HSE06 run on ordered Hf0.5Zr0.5O2 (Pc, No. 7), Zr-site Al paired with Hf-site Mg, ordered alloy (remark: Al_Zr–Mg_Hf can rearrange into a lower defect) finished: binding energy (positive if they attract) (Al_Zr(-1) + Mg_Hf(-2) → Al_Zr–Mg_Hf(-3)) = -0.08 eV
r2SCAN run on quartz (silica) (P3221, No. 154), interstitial F paired with interstitial F (remark: the host may rearrange around F_i–F_i(0); F_i can rearrange into a lower defect) finished: binding energy (positive if they attract) (F_i(0) + F_i(0) → F_i–F_i(0)) = 1.90 eV
HSE06 run on baddeleyite (zirconia), Zr-site Al paired with Zr-site La (remark: the host may rearrange around Al_Zr–La_Zr(0); the host may rearrange around Al_Zr(+1); the host may rearrange around La_Zr(+2)) finished: binding energy (positive if they attract) (Fermi level at the host's own trapped hole's level) = 1.41 eV
r2SCAN run on monoclinic hafnium oxide (P21/c, No. 14), O-site N paired with interstitial F (remark: N_O–F_i(0) can rearrange into a lower defect; N_O–F_i can rearrange into a lower defect; F_i can rearrange into a lower defect) finished: binding energy (positive if they attract) (N_O(+1) + F_i(-1) → N_O–F_i(0)) = 1.53 eV
HSE06 run on monoclinic IGZO (InGaZnO4) (P2/m, No. 10), O-site N paired with O-site N, ordered alloy (remark: N_O–N_O(+3) may not be converged) finished: binding energy (positive if they attract) (Fermi level at mid-gap) = 1.61 eV
HSE06 run on silicon (Si), interstitial C paired with interstitial F finished: binding energy (positive if they attract) (Fermi level at the valence band's top) = 0.73 eV, binding energy (positive if they attract) (Fermi level at mid-gap) = 1.63 eV, binding energy (positive if they attract) (Fermi level at the conduction band's bottom) = 1.80 eV, binding energy (positive if they attract) (between neutral defects) = 2.21 eV
HSE06 run on germanium (Ge), substitutional Bi paired with substitutional C finished: binding energy (positive if they attract) (Fermi level at the valence band's top) = 0.04 eV, binding energy (positive if they attract) (Fermi level at mid-gap) = 0.04 eV, binding energy (positive if they attract) (Fermi level at the conduction band's bottom) = 0.44 eV, binding energy (positive if they attract) (between neutral defects) = 0.34 eV
HSE06 run on zircon-type hafnium silicate, O-site F paired with a vacant Si site (remark: F_O–v_Si can rearrange into a lower defect; v_Si(-4) may not be converged; v_Si can rearrange into a lower defect) finished: binding energy (positive if they attract) (Fermi level at mid-gap) = 3.42 eV
HSE06 run on cubic cuprous oxide (Cu2O) (Pn-3m, No. 224), Cu-site Na paired with a vacant Cu site finished: binding energy (positive if they attract) (Na_Cu(0) + v_Cu(-1) → Na_Cu–v_Cu(-1)) = 0.89 eV
r2SCAN run on gallium arsenide (GaAs), Ga-site Cu paired with Ga-site In finished: binding energy (positive if they attract) (Cu_Ga(0) + In_Ga(0) → Cu_Ga–In_Ga(0)) = 0.03 eV, binding energy (positive if they attract) (Cu_Ga(-1) + In_Ga(0) → Cu_Ga–In_Ga(-1)) = 0.05 eV, binding energy (positive if they attract) (Cu_Ga(-2) + In_Ga(0) → Cu_Ga–In_Ga(-2)) = 0.01 eV
HSE06 run on gallium nitride (GaN), Ga-site C paired with a vacant Ga site finished: binding energy (positive if they attract) (C_Ga(+1) + v_Ga(+1) → C_Ga–v_Ga(+2)) = 1.11 eV, binding energy (positive if they attract) (C_Ga(+1) + v_Ga(0) → C_Ga–v_Ga(+1)) = 1.33 eV, binding energy (positive if they attract) (C_Ga(+1) + v_Ga(-1) → C_Ga–v_Ga(0)) = 1.91 eV, binding energy (positive if they attract) (C_Ga(+1) + v_Ga(-2) → C_Ga–v_Ga(-1)) = 2.18 eV, binding energy (positive if they attract) (C_Ga(+1) + v_Ga(-3) → C_Ga–v_Ga(-2)) = 2.43 eV
r2SCAN run on α-alumina (R-3c, No. 167), O-site N paired with O-site N finished: binding energy (positive if they attract) (N_O(+1) + N_O(+1) → N_O–N_O(+2)) = 2.51 eV, binding energy (positive if they attract) (N_O(0) + N_O(+1) → N_O–N_O(+1)) = 1.73 eV, binding energy (positive if they attract) (N_O(0) + N_O(0) → N_O–N_O(0)) = 0.74 eV, binding energy (positive if they attract) (N_O(-1) + N_O(0) → N_O–N_O(-1)) = 0.38 eV, binding energy (positive if they attract) (N_O(-1) + N_O(-1) → N_O–N_O(-2)) = -0.45 eV
HSE06 run on aluminum nitride (AlN), N-site C paired with Al-site Ga finished: binding energy (positive if they attract) (Fermi level at mid-gap) = 0.26 eV, binding energy (positive if they attract) (Fermi level at the conduction band's bottom) = 0.26 eV, binding energy (positive if they attract) (between neutral defects) = 0.23 eV
HSE06 run on wurtzite ZnO (P63mc), Ga on Zn's site next to N on O's site finished: binding energy (positive if they attract) (Fermi level at mid-gap) = 0.85 eV, binding energy (positive if they attract) (Fermi level at the conduction band's bottom) = 0.98 eV, binding energy (positive if they attract) (between neutral defects) = 2.12 eV
HSE06 run on CuAu-I ordered In0.5Ga0.5As, As-site Te paired with Ga-site Zn, ordered alloy finished: binding energy (positive if they attract) (Te_As(+1) + Zn_Ga(-1) → Te_As–Zn_Ga(0)) = 0.44 eV
PBE0 run on bixbyite indium oxide, O-site C paired with O-site C (remark: a level of C_O–C_O may be missing) finished: binding energy (positive if they attract) (C_O(+2) + C_O(+2) → C_O–C_O(+4)) = 3.09 eV